Calculated properties

Formula, Space group, System, Theory, Remark, Result
Zn4MnS5, P3m1, -, HSE, -, calculated lowest direct bandgap 3.08 eV
monoclinic N3ScW, No. 11, W self-interstitial, r2SCAN with HSE06 band edges, further charges may be stable, trap level Et − Ev (3+/2+) 1.52 eV; trap depth Ec − Et (3+/2+) 1.07 eV